Ga2MgBr8 in #12 | r²SCAN+rVV10 | density of states effective mass for electrons: 0.51 m₀ | electron effective density of states (Nc) at 300 K: 9.2e+18 cm⁻³ | energy offset of the second conduction band from the first: 0.59 eV | hole effective mass: 2.5 m₀ | m_dh*: 4.5 m₀ | effective density of states at the valence band edge at 300 K: 2.4e+20 cm⁻³
Ni2LiAsP in #63 | HSE06 | atomic volume: 13.8 Å^3/atom